{"formula": "double perovskite AgCs2AsCl6", "sg": "Fm-3m", "xc": "r²SCAN", "theoretical density [g/cm³]": 3.86, "energy relative to competing phases [meV atom⁻¹]": 1, "cohesive energy [eV per atom]": 2.92}